Calculated properties

1. BaRuO₄Cl [P1̄, triclinic]: r2SCAN shifted to the HSE06 gap calculated offset of the absorption onset above the band gap 0.03 eV, direct absorption edge (α = 10 μm⁻¹) 1.81 eV, direct-transition absorption coefficient α(589 nm) 0.57 per μm, ideal solar cell efficiency for a 0.5 μm thick absorber with direct absorption only 16.3 %
2. PbZn4S2Te3 [Cm], on the lattice of CdZn4S2Te3: AM05 calculated lowest direct band-gap energy E_dir 1.853 eV
3. scheelite ErCrO₄: r2SCAN+U root-mean-square displacement of Er along one axis at 0 K 0.030 Å, root-mean-square displacement of Cr along one axis at 0 K 0.037 Å, root-mean-square displacement of O along one axis at 0 K 0.056 Å
4. AgBF₄ (silver tetrafluoroborate) [Pnma, orthorhombic], electrons: HSE06 with spin–orbit coupling (PF/τ)_max (900 K) 17 ×10¹⁰ W/(m K² s)